Computed values

r2SCAN meta-GGA gives Fe5Al6 (Immm) ((010) biaxial strain, ε = +1%) a N(E) within ~0.4 eV of EF of 0.681 states/eV per atom, a near-EF spin polarization of -40.08 % and a maximum site-projected spin moment of 2.180 μ_B.
HSE06 hybrid DFT predicts that a Si_Al center (6-fold site) in Sc3Cu2Al7 (C2/m) (1 out of 21) has a N(E) within ~0.4 eV of EF of 0.299 states/eV per atom.
GGA-PBEsol predicts that HfTi2MoC2N2 (C2) (ordered C2 structure) has a N(E) within ~0.4 eV of EF of 0.361 states/eV per atom and a relative energy vs. Imm2 ordering of -11.36 meV per atom.
MS-B86bl gives HfPd14Al (P4/mmm) a N(E) within ~0.4 eV of EF of 0.993 states/eV per atom.
r2SCAN meta-GGA gives Sc2Co3Ge (P6_3/mmc) a N(E) within ~0.4 eV of EF of 1.047 states/eV per atom.
OFR2 gives Ir3CuAl4 (P4/mmm) a N(E) within ~0.4 eV of EF of 0.217 states/eV per atom.
r2SCAN meta-GGA predicts that a neutral In_Rh center in RhAg2In (P4/mmm) (32-atom simulation cell) has a N(E) within ~0.4 eV of EF of 0.360 states/eV per atom.
rVV10 gives Pt4S2Se5Te (P3m1) a N(E) within ~0.4 eV of EF of 0.310 states/eV per atom, a Hill-averaged shear modulus GH of 29.65 GPa, an isotropic Young's modulus in the Voigt–Reuss–Hill (VRH) scheme of 74.93 GPa, an elastic stiffness constant C11 of 156.0 GPa, an elastic stiffness constant C12 of 52.87 GPa and an elastic stiffness constant C13 of 34.60 GPa.
r2SCAN meta-GGA gives Sc6SnGeS4 (C2/m) (+2% axial strain in the [010] direction) a N(E) within ~0.4 eV of EF of 0.504 states/eV per atom, an E_strained − E_unstrained of 2.499 meV per atom and a uniaxial stress σ (positive in tension) of 1.833 GPa.
DFT-LDA gives MnIr3 (I4/mmm) (magnetic ordering: 120° spiral) a N(E) within ~0.4 eV of EF of 0.955 states/eV per atom and a maximum site-projected spin moment of 1.833 μ_B.
r2SCAN+rVV10 predicts that Pd3InSn2Sb6 (R-3) has a N(E) within ~0.4 eV of EF of 0.504 states/eV per atom.
r2SCAN+rVV10 predicts that a Pt_Mn center in manganese aluminum (Pm-3m) (Pt doping level: 6.25%) has a N(E) within ~0.4 eV of EF of 0.504 states/eV per atom, a near-EF spin polarization of -36.21 %, a net spin magnetic moment per cell of 48.28 μ_B and a maximum site-projected spin moment of 3.417 μ_B.
HSE06 hybrid DFT predicts that iridium(IV) oxide (Pa-3) has a N(E) within ~0.4 eV of EF of 0.533 states/eV per atom.
HISS gives a Si_Ge center in Hf4GeC2Bi (P-6m2) (1 out of 4) a N(E) within ~0.4 eV of EF of 0.335 states/eV per atom.
r2SCAN+rVV10 predicts that V3MoSe2Te6 (P3m1) (on the lattice of W3MoSe2Te6) has a N(E) within ~0.4 eV of EF of 0.365 states/eV per atom, a near-EF spin polarization of 9.96 % and a maximum site-projected spin moment of 1.262 μ_B.
r2SCAN+SOC gives a Ti_Zr center (site 3 of 5) in Zr12PdIn3 (P4/mmm) (Ti doping level: 4.17%) (remark: doubtful: the cells may differ in a second way, such as a distortion that only some of them made, so their differences needn't come from the stated change) a N(E) within ~0.4 eV of EF of 0.959 states/eV per atom.
GGA-PBEsol gives Nb4Ru (P-1) a N(E) within ~0.4 eV of EF of 0.790 states/eV per atom.
r2SCAN+SOC predicts that BaCu2Ga (C2/m) (remark: doubtful) has a N(E) within ~0.4 eV of EF of 0.571 states/eV per atom.
MS0 predicts that Sc5Ga2Si (Fmmm) has a N(E) within ~0.4 eV of EF of 0.958 states/eV per atom.
r2SCAN+rVV10 predicts that Au substituting for Pd (site 1 of 2) in TiAl3-type Pd3In (I4/mmm) (1 in 24) has a N(E) within ~0.4 eV of EF of 0.423 states/eV per atom.
GGA-PBEsol predicts that Zr substituting for Hf in CuInHfO4 (Pmc21) (1 in 4) has a N(E) within ~0.4 eV of EF of 0.172 states/eV per atom.
HSE06 hybrid DFT gives a Cd_Cr center in CrRh3 (Pm-3m) (1 out of 8) a N(E) within ~0.4 eV of EF of 0.717 states/eV per atom, a near-EF spin polarization of 20.99 %, a net spin magnetic moment per cell of 14.7 μ_B and a maximum site-projected spin moment of 3.446 μ_B.
HSEsol predicts that Cd substituting for Zr in Zr3Zn3N (Fd-3m) (1 in 12) has a N(E) within ~0.4 eV of EF of 0.448 states/eV per atom.
DFT-LDA gives Cr4Ir3Rh (I4/mmm) a N(E) within ~0.4 eV of EF of 1.072 states/eV per atom.
HSE06 hybrid DFT predicts that MgNi2Te3 (P6_322) ((0001)-plane biaxial strain: +1.6%, cell clamped out of plane) has a N(E) within ~0.4 eV of EF of 0.433 states/eV per atom, an E_strained − E_unstrained of 5.897 meV per atom and a mean biaxial stress (tension positive) of 2.726 GPa.
MVS gives a Ge_Sn center in CaPd4In2Sn (R-3m) (Ge doping level: 25%) a N(E) within ~0.4 eV of EF of 0.338 states/eV per atom.
DFT-LDA predicts that Mg6NiPtPd4 (I4/mmm) (+1.6% axial strain in the [001] direction) has a N(E) within ~0.4 eV of EF of 0.302 states/eV per atom.
AM05 gives θ-Al2Cu (I4/mcm) a N(E) within ~0.4 eV of EF of 0.339 states/eV per atom.
r2SCAN meta-GGA predicts that Ca substituting for Ba in Ba2Sr2Zn (I4/mmm) (25% Ca) has a N(E) within ~0.4 eV of EF of 1.051 states/eV per atom.
GGA-PBEsol gives Sr2HgSn (P4/mmm) a N(E) within ~0.4 eV of EF of 0.480 states/eV per atom.
SCAN+rVV10 gives TaSn2PtS8 (P2/m) ((001) biaxial strain, ε = -0.5%) (remark: doubtful: the average over energy may be far from the value at the Fermi level itself, and can even change the other way) a N(E) within ~0.4 eV of EF of 0.236 states/eV per atom.
TPSS predicts that NbMoV2C2 (P4mm) has a N(E) within ~0.4 eV of EF of 0.608 states/eV per atom.